Calculated properties

At the r2SCAN+rVV10 level, the C2/m As2Te3(201)/F-43m ZnTe(110) interface shows a work of separation of 0.220 J/m², a shortest distance across of 2.82 Å and an interface dipole of -0.316 eV.